First-principles data

## tetragonal NiSn₂Te₂F₂ [P4̄m2]
DFT-r2SCAN results
lightness (L*): 68
CIELAB a* (+ red, − green): 0.00
CIE b*: -3
C*: 3

## monoclinic Zr₄Ni₂Ga₅ [P2/m]
DFT-r2SCAN results
lightness (L*): 78
CIELAB a* (+ red, − green): 0.00
CIE b*: 1
C*: 1